With HSE06+D3, we obtain for a nanosheet of digallium pentatelluride (space group C2/m) (2L) a cleavage energy Ecl of 0.2 J/m².
With LDA, we obtain for a nanosheet of CdCl2-type cobalt chloride (space group R-3m) (2L) a cleavage energy Ecl of 0.1 J/m².
With r2SCAN+D3(BJ), we obtain for a nanosheet of Al2Te5 (space group C2/m) (2L) a cleavage energy Ecl of 0.3 J/m².
With r2SCAN+D3(BJ), we obtain for a nanosheet of alpha-magnesium chloride (space group R-3m) (4L) a cleavage energy Ecl of 0.2 J/m².
Calculations on a sheet of Hf2NbSnS8 (space group P2/m) (2 layers) with rVV10 yield a cleavage energy Ecl of 0.4 J/m².
With rVV10, we obtain for a sheet of RhTeCl (space group C2/m) (1 layer) a cleavage energy Ecl of 0.4 J/m².
With r2SCAN+D3(BJ), we obtain for a sheet of Th2S2SeH2 (space group R-3m) (2 layers) a cleavage energy Ecl of 0.3 J/m².
Calculations on a nanosheet of In4Ga2Te3Se3 (space group Cm) (2L) with rVV10 yield a cleavage energy Ecl of 0.4 J/m².
Calculations on a nanosheet of H3OBr (space group R3m) (2L) with rVV10 yield a cleavage energy Ecl of 0.3 J/m².
Calculations on a sheet of HgPF6Br (space group P1) (1 layer) with rVV10 yield a cleavage energy Ecl of 0.4 J/m².
With PET-OMAD-S+D3(BJ) (machine-learned potential), we obtain for a nanosheet of TiSn4S8Se2 (space group C2/m) (1 layer thick) a cleavage energy Ecl of 0.5 J/m².
With HSE06+D3, we obtain for a nanosheet of Bi2SSeI2 (space group Pm) (3L) a cleavage energy Ecl of 0.2 J/m².
Calculations on a nanosheet of Ti2SbTe2 (space group R-3m) (1 layer thick) with rVV10 yield a cleavage energy Ecl of 0.5 J/m².
Calculations on a nanosheet of Zr2TiS3Se3 (space group Cm) (1 layer thick) with rVV10 yield a cleavage energy Ecl of 0.4 J/m².
Calculations on a nanosheet of BiSbSeTe2 (space group Cm) (2L) with r2SCAN+D3(BJ) yield a cleavage energy Ecl of 0.3 J/m².
Calculations on a nanosheet of Ga6Te3SeS2 (space group Cm) (1 layer thick) with r2SCAN+D3(BJ) yield a cleavage energy Ecl of 0.2 J/m².